DFT results

According to r²SCAN, NaCl-type HoAs has an elongation at peak tensile stress of 20 % and an ideal tensile strength along ⟨100⟩ of 12.4 GPa.